1L-PtTeS/1L-WTeSe / r²SCAN+rVV10 (remark: unreliable, as it has next to no gap) / binding energy between the layers 16.80 meV/Å^2 / van der Waals gap 3.333 Å / interfacial dipole step ΔV 0.264 eV
monoclinic Ag2HgSnTe2S2 (C2) / r²SCAN+rVV10 / theoretical bandgap energy 0.37 eV
LaY(AsO4)2 (I-4), (001) surface, ending in 2 O over LaAs, from the bulk band edges / r2SCAN / surface ionisation energy 7.26 eV
rhombohedral Y8GeP3Te4 (R-3m) / r²SCAN+rVV10 / nearest-neighbour Y–P distance 2.82 Å / nearest-neighbour Y–Ge distance 2.84 Å / nearest-neighbour Y–Te distance 3.11 Å
GeBr4 (I-42m) / HSE06+D3 / theoretical Eg^dir 4.532 eV
tetragonal UMo4C4 (I4/m) / HSE06 / density of electronic states g(E) within roughly 0.2 eV on either side of the Fermi level 0.429 states/eV per atom
tetragonal Sr2CuO2F2 (I4/mmm) / r2SCAN / elastic modulus c11 199 GPa / elastic modulus c12 63.1 GPa / elastic modulus c13 50.6 GPa / elastic modulus c33 178 GPa / elastic modulus c44 17.1 GPa / elastic modulus c66 59.2 GPa
trigonal ZrTaSnSe6 (P3m1) / r2SCAN / theoretical bandgap energy 0.00 eV
monoclinic La8Sn2Si (C2/m) / r2SCAN / net spin moment with SOC 1.04 μB per formula unit
NbPd4Au2 (P1) / r2SCAN / nearest-neighbour Nb–Pd distance 2.62 Å / shortest Pd–Pd distance 2.73 Å / nearest-neighbour Pd–Au distance 2.75 Å
UCo5Si3 (P4/mmm) / HISS / net magnetic moment μ 0.99 Bohr magnetons per atom
orthorhombic RuPdGaAl (Pmmm) / r2SCAN / elastic modulus c44 87.3 GPa / elastic modulus c55 101 GPa / elastic modulus c66 110 GPa